DFT results

formula	symmetry	case	method	remark	result
Y6Pd13Ga4	Im-3m	-	r2SCAN	-	volume-normalised absorption cross-section of a small spherical particle in water over 400–700 nm 18 μm²/μm³; volume-normalised absorption cross-section of a small spherical particle in water over 700–1350 nm 5.8 μm²/μm³
Sc3Si5 on Si(110)	-	-	r2SCAN with HSE06 band edges	this method failed its lab check	n-type Schottky barrier height 0.73 eV; p-type Schottky barrier height 0.39 eV
europium zirconium arsenide (EuZrAs2)	R-3m	-	r2SCAN	-	ħω_p (intraband, unscreened) 1.95 eV; minimum unscreened plasma energy over polarizations 1.39 eV; position of the lowest plasmon resonance 16.32 eV; absorptance averaged over the solar spectrum in the opaque limit 58 %; daylight transmittance of a 10 nm film 35 %; spectral width of the indefinite-permittivity range 0.00 eV
ScHfRuGa intermetallic	P4mm	-	r2SCAN	-	atomic volume 17.5 Å³/atom
Sr5CaMg4 intermetallic	P4/mmm	-	r2SCAN	-	density of states N(E) averaged over approximately EF ± 0.2 eV 0.960 states/eV per atom
francium thallium chloride (FrTl3Cl4)	Cmmm	-	r2SCAN+rVV10	-	conduction-band effective mass 0.49 m₀
tantalum niobium carbide (Ta4NbC4)	I4/m	(001) surface, 6.7 Å film	LDA	-	WF 3.63 eV
TlAlSiO4	R3c	-	r2SCAN	-	total magnetic moment per atom 0.00 μ_B/atom
rubidium lanthanum fluoride (RbLaF4)	P4/mmm	-	PET-MAD-S 1.6 (machine-learned potential)	-	c44 23.68 GPa; VRH Poisson's ratio 0.291; longitudinal sound speed in the polycrystalline material 4.573 km/s; isotropic aggregate VS 2.482 km/s; Debye temperature from elastic constants 313.5 K
NbTiSn2Se8	C2/m	-	PET-OMat-S (machine-learned potential)	without LO-TO splitting	highest optical phonon frequency at Γ 244 cm^-1
molybdenum ruthenium silicide (MoRu5Si4)	P4/mmm	-	HSE06	-	formation energy -0.70 eV atom⁻¹
Mn2Ru(CN)6	P-31m	-	r2SCAN	-	mean vibrational wavenumber of the Mn sublattice 161 cm^-1; mean vibrational wavenumber of the Ru sublattice 242 cm^-1; mean vibrational wavenumber of the C sublattice 732 cm^-1; mean vibrational wavenumber of the N sublattice 553 cm^-1
cesium iron scandium sulfide (CsFeScS3)	Cmcm	-	r2SCAN	-	mean Cs Bader volume 36.5 Å³; mean Fe Bader volume 12.1 Å³; mean Sc Bader volume 10.2 Å³; mean S Bader volume 30.3 Å³
sodium manganese chloride (NaMnCl3)	R-3	-1.5% biaxial strain in the (11-20) plane	optB86b-vdW	-	maximum spin magnetic moment on a single atom 4.434 μ_B
LaAg2In2 intermetallic	I4/mmm	-	r2SCAN	-	electron occupation of the 5d subshell per lanthanum atom 2.0; mean energy of the filled lanthanum 5d states measured from the Fermi level -1.84 eV; electron occupation of the 4f subshell per lanthanum atom 0.1; mean energy of the filled lanthanum 4f states measured from the Fermi level -1.36 eV; electron occupation of the 4d subshell per silver atom 9.7; mean energy of the filled silver 4d states measured from the Fermi level -5.11 eV
CsZn4(BO3)3	P2/c	at 300 K	r2SCAN	-	lattice thermal conductivity κL in the a direction 1.6 W/m-K; κ_lat (b axis) 2.2 W/m-K; c-axis lattice thermal conductivity 1.5 W/m-K